[DFT-r2SCAN] MgZnBeTe3 (101) surface (P1) (remark: may be polar): surface energy = 0.5 J/m²
[DFT-r2SCAN] HfZn2Al (110) surface (P4/mmm): surface energy = 1.9 J/m²
[DFT-r2SCAN] dicobalt phosphide (100) surface (Pnma), Co-terminated, with Co, P, P, Co, Co and Co beneath: surface energy = 2.0 J/m²
[DFT-r2SCAN] Fe3Ni (30-31) surface (P63/mmc) (remark: perhaps lowered by a distortion): surface energy = 2.3 J/m²
[DFT-r2SCAN] Er4GeTe3 (Cmmm), (010) surface: surface energy = 0.6 J/m²
[DFT-r2SCAN] TaCu3Po4 (111) surface (P-43m): surface energy = 0.4 J/m²
[r2SCAN+rVV10] PdV2S6 (40-1) surface (C2/m): surface energy = 0.3 J/m²
[AM05] zirconium germanate (110) surface (I41/amd), thickness t = 7.1 Å (remark: doubtful: it includes the strain energy of another functional's geometry): surface energy = 1.1 J/m²
[DFT-r2SCAN] LaZrTa3O11 (C2), (132) surface: surface energy = 1.2 J/m²
[DFT-r2SCAN] tetragonal lithium metaborate (110) surface: surface energy = 0.9 J/m²
[r2SCAN+rVV10] pyrochlore Bi2Tc2O7 (211) surface: surface energy = 1.3 J/m²
[DFT-r2SCAN] CaNi3Al2 (130) surface (Cmmm), spin-unpolarized: surface energy = 1.5 J/m²
[DFT-r2SCAN] LiSi2P3 (021) surface (Cc): surface energy = 0.8 J/m²
[DFT-r2SCAN] Y2Cu8InSn (112) surface (P-4m2): surface energy = 1.3 J/m²
[MACE-MPA-0 (machine-learned potential)] ScZnSn (010) surface (Pnma), thickness t = 8.6 Å: surface energy = 0.9 J/m²
[DFT-r2SCAN] Ti2Al (10-11) surface (P63/mmc): surface energy = 2.2 J/m²
[DFT-r2SCAN] Ca4Ni2RuC5 (111) surface (C2), spin-unpolarized: surface energy = 1.0 J/m²
[DFT-HSE06] Pb2SeTe (100) surface (I41/amd), thickness t = 9.4 Å: surface energy = 0.2 J/m²
[DFT-r2SCAN] CaSmAlSiO6 (01-15) surface (R3), differently terminated: surface energy = 1.4 J/m²
[HISS] Ti3Zn2O (001) surface (P4132), thickness t = 5.1 Å (remark: doubtful: it includes the strain energy of another functional's geometry): surface energy = 2.1 J/m²
[DFT-r2SCAN] BaTi(AsO4)2 (11-2) surface (C2/m): surface energy = 0.6 J/m²
[DFT-r2SCAN] ScIrGa2 (110) surface (Cmcm), thickness t = 7.7 Å: surface energy = 1.8 J/m²
[DFT-r2SCAN] TiAlGe (010) surface (Cmcm): surface energy = 1.1 J/m²
[optPBE-vdW] Pt4AgCu5 (101) surface (P4/mmm), thickness t = 5.4 Å (remark: doubtful: it includes the strain energy of another functional's geometry): surface energy = 1.7 J/m²